BaHfO₉Si₃ (P6₃) / r²SCAN / total magnetic moment per atom 0.0 μB/atom
F₆MnZn (R-3) / r²SCAN+U and HSE06 / electronic dielectric constant 2.71 / lattice contribution to the static dielectric constant 3.80 / RI 1.65 / birefringence magnitude 0.023 / sub-bandgap reflectance 0.060 / electronic polarisability 8.12 Å³ per formula unit
GaRh₂Sr₂ (C2/c) / r²SCAN / 44 component of the elastic stiffness tensor in Voigt notation 28.9 GPa / 55 component of the elastic stiffness tensor in Voigt notation 33.4 GPa / 66 component of the elastic stiffness tensor in Voigt notation 28.0 GPa / 15 component of the elastic stiffness tensor in Voigt notation -11.5 GPa / 25 component of the elastic stiffness tensor in Voigt notation 1.2 GPa / 35 component of the elastic stiffness tensor in Voigt notation -1.9 GPa
Rh₂SiZn (P4/mmm), at the lattice parameters of Rh₂ZnAl / HSE06 / DOS within ~0.2 eV of EF 0.273 states/eV per atom / mean Fermi speed 5.380 10⁵ m/s
AsFO₄Ti (C2/c) / r²SCAN / average electron effective mass 3.10 m_0
SbSe₂Sn₆Te₃ (C2/m) / r²SCAN+rVV10 / formation energy -0.3 eV per atom
As (arsenic) (P-3m1), two-dimensional (2D) nanosheet, N = 4 layers / PBEsol+D3(BJ) / VBM depth below vacuum 4.3 eV
CdGaMgTi (Pmmm) / PBEsol / formation energy -0.2 eV per atom
Al₂La₂Se₃Te (Pm) / r²SCAN / lowest optical phonon frequency at Γ (imaginary shown as negative) 77.52 cm^-1
Cu2SiTe4 (I-42m) / r²SCAN+rVV10 / mean imaginary dielectric constant ε₂ due to interband transitions at wavelengths of 800 to 2500 nm 18
Br₇Li₂Mn₂ (C2/m) / HSE06 / max. abs. magnetic moment per Mn atom (within atomic spheres) 4.24 μB
Rb₃S₃Sb (P2₁3) / HSE06 / electronic dielectric constant 3.48 / RI 1.87 / birefringence magnitude 0.000 / sub-bandgap reflectance 0.091 / electronic polarisability 25.2 Å³ per formula unit
bixbyite scandium oxide, Mg_{Sc}, 24d site (0.29, 0, 0.25) / HSE06 / (+/−) defect level above the top of the valence band 1.05 eV / (+/−) defect level below the bottom of the conduction band 4.67 eV
CeNa₈O₁₈Si₆ (R-3m) / r²SCAN / formation energy -2.7 eV per atom
DyVO4 (I41/amd), at 300 K / r²SCAN / median mean free path of heat-carrying phonons 36 nm / thermal-conductivity-weighted median phonon group velocity 3.0 km s⁻¹ / median heat-carrier lifetime 11 ps
BaMnSe₃Sr (Pnma) / r²SCAN+rVV10 / formation energy -1.9 eV per atom